germanium-antimony-selenium glass (22 at.% Ge, 31 at.% Sb and 47 at.% Se)
functional: r2SCAN with HSE06's shift
remark: a learned potential made the glass
refractive index at 1550 nm: 3.819

germanium-selenium-sulfur glass (26 at.% Ge, 40 at.% Se and 34 at.% S)
functional: r2SCAN with HSE06's shift
remark: a learned potential made the glass
refractive index at 1550 nm: 2.299

germanium-tellurium-selenium glass (14 at.% Ge, 76 at.% Te and 10 at.% Se)
functional: r2SCAN with HSE06's shift
remark: a learned potential made the glass
refractive index at 1550 nm: 4.411

amorphous Ge34In10Te56
functional: r2SCAN with HSE06's shift
remark: a learned potential made the glass
refractive index at 1550 nm: 4.448

germanium-antimony-tellurium glass (39 at.% Ge, 31 at.% Sb and 30 at.% Te)
functional: r2SCAN with HSE06's shift
remark: a learned potential made the glass
refractive index at 1550 nm: 5.296

amorphous As21Ge18Se61
functional: r2SCAN with HSE06's shift
remark: a learned potential made the glass
refractive index at 1550 nm: 2.631

germanium-antimony-sulfur glass (20 at.% Ge, 31 at.% Sb and 49 at.% S)
functional: r2SCAN with HSE06's shift
remark: a learned potential made the glass
refractive index at 1550 nm: 3.260

amorphous Ga22Sb6Te72
functional: r2SCAN with HSE06's shift
remark: a learned potential made the glass
refractive index at 1550 nm: 4.096